Simulation summary

KCdBO₃ (#194) was studied in r2SCAN, where its CBM effective mass equals 0.48 m_0.

Within r²SCAN+rVV10, ordered Rb₂Ge₀.₅Si₀.₅S₃ (#8) is found to have a CBM effective mass of 1.30 m_0.

Zr6CI14 (Cmce) was studied in r²SCAN+rVV10, where its CBM effective mass equals 1.00 m_0.

Within r2SCAN, ordered Sc₀.₂₅In₀.₂₅Al₀.₅N (#12) is found to have a CBM effective mass of 0.61 m_0.

Within r2SCAN, K₃Pa₂UN₆ (#12) is found to have a CBM effective mass of 9.10 m_0.

ordered LiBa₀.₅Sr₀.₅Sb (#164) was studied in HISS, where its CBM effective mass equals 0.38 m_0.

Mg₂SnGe₂O₈ (#12) was studied in MS2, where its CBM effective mass equals 0.31 m_0.

AcInTeO₆ (#163) was studied in r2SCAN, where its CBM effective mass equals 0.42 m_0.

Within r²SCAN+U, Mg₃Co₃(AsO₄)₄ (#14) is found to have a CBM effective mass of 2.30 m_0.

Within r²SCAN+rVV10, ordered ZrSe₁.₅S₁.₅ (#6) is found to have a CBM effective mass of 0.74 m_0.

Within r²SCAN+rVV10, Rb2KTlBr4 (P2/m) is found to have a CBM effective mass of 0.63 m_0.

Within r²SCAN+rVV10, Na₃YBr₆ (#14) is found to have a CBM effective mass of 6.00 m_0.

Within r2SCAN, Ag₈Cr₃O₁₂I₂ (#176) is found to have a CBM effective mass of 5.30 m_0.

Within r²SCAN+rVV10, CsKCl6 (P2/m) is found to have a CBM effective mass of 2.20 m_0.

ordered RbK₀.₅Na₀.₅CuSb (#6) (same cell size and shape as Rb₂KNaCu₂As₂) was studied in r2SCAN, where its CBM effective mass equals 0.42 m_0.

Within r²SCAN+rVV10, CrBrF₆ (#4) is found to have a CBM effective mass of 12.00 m_0.